DFT results

crystal & space group & case & functional & result \\
\hline
WO3 & #14 & H interstitial defect & r2SCAN with HSE06 band edges & charge-state transition level (0/+) under the CBM 0.02 eV \\
La2Pt3NiGa4 & #115 & neutral antisite Ni on the Pt sublattice (4-fold site), vs. pure elements, 30 atoms/cell & r2SCAN+rVV10 & ΔE_f 1.1 eV \\
cubic CsPbCl3 & - & mobile electrons & r2SCAN with spin–orbit coupling & thermoelectric power at 600 K and a carrier density of 1e+18 cm⁻³ -379 μV K⁻¹; thermoelectric power at 600 K and a carrier density of 1e+19 cm⁻³ -194 μV K⁻¹; thermoelectric power at 600 K and a carrier density of 1e+20 cm⁻³ -71 μV K⁻¹ \\
HfTe7Se8O32 & #1 & - & r2SCANh & magnetic moment 0.0 μB per atom \\
LiMgPdF6 & #102 & - & DFT (r2SCAN) & electron eff. mass (ab plane) 1.8 mₑ \\
FeAu5 & #65 & - & EAM (force field) & lowest zone-center optical phonon frequency (negative if imaginary) 72.33 cm-1 \\
Y2CoGa4Ge2 & I4/mmm & - & DFT (r2SCAN) & yttrium 4d density of states at the Fermi energy per eV per yttrium atom 0.35; cobalt 3d density of states at the Fermi energy per eV per cobalt atom 0.34; gallium 4s density of states at the Fermi energy per eV per gallium atom 0.032; gallium 4p density of states at the Fermi energy per eV per gallium atom 0.089; germanium 4s density of states at the Fermi energy per eV per germanium atom 0.007; germanium 4p density of states at the Fermi energy per eV per germanium atom 0.19 \\
Ca2NiCu & #160 & - & r2SCAN+rVV10 & interband contribution to ε_2 at 3 eV 5.7; interband contribution to ε_2 at 5 eV 2.4 \\